DFT results

- ScTaN2O in No. 26: DFT-LDA average electron effective mass 0.74 m_e
- Tl2Cr2GeS6 in No. 12: r²SCAN germanium electric field gradient (Vzz) -0.89 ×10²¹ V/m², asymmetry parameter of the electric field gradient at Ge 0.97, absolute value of the nuclear quadrupole coupling constant of germanium 4.24 MHz, maximum germanium nuclear quadrupole resonance (NQR) frequency 0.649 MHz
- Ni2Pt in Immm: r²SCAN absorptive part ε2 of the interband dielectric function averaged from 800 to 2500 nm 42
- SrCr2Te4 in No. 74: r2SCAN+rVV10 crystallographic density Dx 5.63 g/cm3, energy above the convex hull of competing phases 112 meV atom⁻¹, cohesive energy (E_coh) 3.57 eV/atom
- indium disilicate (In2Si2O7) in No. 12, Mg substitutional on In (Mg_{In}): r2SCAN with HSE06 band edges (remark: further charges may be stable) emission linewidth at 300 K for electron capture by the 0 charge state 0.77 eV
- K3AgNp2O9 in P-3m1: r²SCAN formation energy relative to the convex hull 83 meV atom⁻¹, cohesive energy (E_coh) 4.92 eV/atom, crystallographic density Dx 5.99 g/cm3, E_form (SOC) -2.318 eV/atom
- ordered Rh2Ga0.5Al0.5Sn in No. 47, with the lattice vectors of Co4GaAlSn2: HSE calculated bandgap 0.0 eV
- BaMg2Bi2 in No. 139: r2SCAN+rVV10 energy separation between the two highest valence bands 0.53 eV
- Ac2ScCrO6 in No. 14: r2SCAN+U shifted to the HSE06 gap refractive index at 589 nm for light polarized nearly perpendicular to the ab plane 2.12, index of refraction at 589 nm for light polarized almost perpendicular to the ac-plane 2.12, real part of the refractive index at 589 nm with the electric field 4° off the a axis 2.14
- Na2YPuO4 in No. 10: r2SCAN+U formation energy relative to the convex hull 20 meV atom⁻¹, crystallographic density Dx 6.36 g/cm3
- hexagonal lanthana, Y substitutional on La (Y_{La}): HSE (remark: a level of Y_La(-1) may be missing) acceptor ionization energy (-1/0) 5.12 eV, acceptor level (-1/0) below Ec 0.19 eV
- La4Ti3O8S4 in No. 5: r²SCAN stiffness matrix element C46 3.2 GPa
- CaCo2Si2N in No. 139: r²SCAN mean Bader atomic volume of calcium 12.6 Å^3, mean Bader atomic volume of cobalt 14.8 Å^3, mean Bader atomic volume of silicon 11.2 Å^3, mean Bader atomic volume of nitrogen 16.5 Å^3
- Mn3Al2B2 in No. 65: r²SCAN shear modulus of elasticity 98 GPa, modulus of elasticity in tension 231 GPa
- Mg2ZnWN4 in I-42m: r²SCAN linear pressure coefficient of Eg 16.0 meV/GPa, calculated volumetric deformation potential of the energy gap -2.27 eV, calculated V(∂Eg^dir/∂V) -2.35 eV, B 142 GPa
- NiZn4 in I4/m: r²SCAN interband ε2 at 3 eV 16, interband ε2 at 5 eV 6.3
- SrCa2Ag3 in No. 123: r²SCAN E_form -0.3 eV/atom
- BaZnSn in No. 194: r²SCAN Ba 5d projected DOS at the Fermi level (states/eV per Ba atom) 0.33, Zn 3d projected DOS at the Fermi level (states/eV per Zn atom) 0.003, Sn 5s projected DOS at the Fermi level (states/eV per Sn atom) 0.004, Sn 5p projected DOS at the Fermi level (states/eV per Sn atom) 0.17
- bismuth iodide (BiI3) in No. 162, conduction electrons: r2SCAN + SOC 900 K Seebeck coefficient when doped to 1e+18 carriers per cubic centimeter -541 μV/K, 900 K Seebeck coefficient when doped to 1e+19 carriers per cubic centimeter -347 μV/K, 900 K Seebeck coefficient when doped to 1e+20 carriers per cubic centimeter -174 μV/K, 900 K Seebeck coefficient when doped to 1e+21 carriers per cubic centimeter -75 μV/K
- a-SiO1.45N0.36 on top of ML WS2: dielectric-dependent PBE0 (remark: a learned potential made the glass; this method failed its lab check) calculated forbidden gap width of the dielectric 7.396 eV
- Bi3In5S12 in No. 12, missing S atom (V_{S}), 4i site at (0.19, 0, 0.35), under the growth conditions most favorable for the defect: r2SCAN with HSE06 band edges (remark: further charges may be stable) defect formation energy with EF halfway between the VBM and CBM -0.20 eV
- V4O5F7 in No. 1: r2SCAN+U bulk modulus 33 GPa
- Ni8RuSe8 in Fm-3m: r²SCAN μ_0M_s 0.022 T, electron spin polarisation at εF 11 %
- polar orthorhombic hafnia, diffusion of interstitial Cr, +3 charge state, unpaired electrons: 3: RPA+ on r2SCAN's orbitals (remark: this method missed its lab check) E_mig for diffusion along [0 0 1] 3.31 eV